Simulation summary

δ-Y2S3 (P2_1/m) | r²SCAN | high-frequency dielectric constant ε_∞ (r2SCAN): 5.96
wurtzite BeS | r²SCAN | high-frequency dielectric constant ε_∞ (r2SCAN): 4.96